Calculated properties

Q: What does r2SCAN give for intermetallic LaY$_3$Ga$_4$ (space group P4/mmm)?
A: The average Bader volume per La atom is 23.9 Å3, the average Bader volume per Y atom is 17.6 Å3 and the average Bader volume per Ga atom is 28.4 Å3.

Task: estimate the r2SCAN result for yttrium palladium germanide (Y$_2$Pd$_3$Ge$_2$) (space group C2/m).
Answer: average Bader volume per Y atom 15.3 Å3, average Bader volume per Pd atom 20.5 Å3 and average Bader volume per Ge atom 19.4 Å3

Task: estimate the r2SCAN+rVV10 result for barium manganese thorium sulfide (Ba$_3$MnThS$_6$) (space group R$\bar{3}$c).
Answer: average Bader volume per Ba atom 26.2 Å3, average Bader volume per Mn atom 11.5 Å3, average Bader volume per Th atom 22.0 Å3 and average Bader volume per S atom 29.9 Å3

Q: What does r2SCAN+rVV10 give for potassium thallium cerium sulfide (K$_3$TlCe$_2$S$_6$) (space group C2/m)?
A: The average Bader volume per K atom is 21.5 Å3, the average Bader volume per Tl atom is 29.9 Å3, the average Bader volume per Ce atom is 19.0 Å3 and the average Bader volume per S atom is 33.4 Å3.